Calculated properties

Calculations on an ultrathin sheet of ordered Ga0.5Al0.5Se0.5S0.5 (two layers, turned 180°, Se over S) with HSE06+D3 (remark: doubtful) yield an IP of 5.53 eV.
Calculations on Y4AgSeS2 [P2/m, No. 10] with DFT-r2SCAN yield an electronic DOS at the Fermi energy of 0.61 per eV per atom.
Calculations on Zn(NO3)2 [R3, No. 146] with r²SCAN+rVV10 yield a Zn-site V_zz of -2.44 ×10²¹ V/m², an electric field gradient asymmetry η at the zinc nucleus of 0.00, a Zn quadrupolar coupling constant C_Q (absolute value) of 7.20 MHz and a position of the highest-frequency peak in the zinc NQR spectrum of 2.16 MHz.
With r²SCAN with HSE06 band edges, we obtain for a Se_P center in Zn7P10 [Fdd2, No. 43] (site 16b at 0.08 0.25 0.21) (remark: further charges may be stable) a (+/0) defect level above the top of the valence band of 2.10 eV and a (+/0) defect level below the bottom of the conduction band of 0.02 eV.
Calculations on Ba2Au3AlGe4 [P-4m2, No. 115] with DFT-r2SCAN yield a mean Bader basin volume V_Bader of Ba of 25.1 Å^3, a mean Bader basin volume V_Bader of Au of 25.4 Å^3, a mean Bader basin volume V_Bader of Al of 13.0 Å^3 and a mean Bader basin volume V_Bader of Ge of 21.6 Å^3.
Calculations on ordered Ba0.25Ca0.75Se [P6_3/mmc, No. 194] (at 300 K) with r²SCAN+rVV10 yield a frequency at 50% cumulative lattice thermal conductivity of 71 cm⁻¹ and a frequency at 90% cumulative lattice thermal conductivity of 124 cm⁻¹.
With optB88-vdW, we obtain for NaO3 [P2_1, No. 4] (at 20 GPa) (remark: doubtful: the cell's symmetry or starting geometry may have kept it from a lower structure) an electronic density of states near the Fermi level (within about 0.2 eV) of 0.556 states/eV per atom.
Calculations on Nb9MoO25 [C2, No. 5] with DFT-HSE06 yield an electron effective mass of 0.80 m₀.
Calculations on Cs2KAgF6 [Fm-3m] with MACE-MPA-0 (machine-learned potential) yield a minimum optical phonon frequency ω_min at the Γ point (imaginary modes negative) of 46.07 cm⁻¹.
Calculations on Ra2IrO5 [Pnma] with DFT-r2SCAN yield a shear modulus μ of 45 GPa and a Young modulus of 114 GPa.
With DFT-r2SCAN, we obtain for CuAu4Zn3 [I4/mmm] a second-order elastic constant C11 of 200 GPa, a second-order elastic constant C12 of 79.5 GPa, a second-order elastic constant C13 of 137 GPa, a second-order elastic constant C33 of 158 GPa, a second-order elastic constant C44 of 53.6 GPa and a second-order elastic constant C66 of 0.9 GPa.
With DFT-HSE06, we obtain for the Se_P–Zn_In complex in cubic InP [F-43m, No. 216] a binding energy for Se_P (q = +1) + Zn_In (q = -1) ⇌ (Se_P–Zn_In) (q = 0) (> 0 is attractive) of 0.47 eV.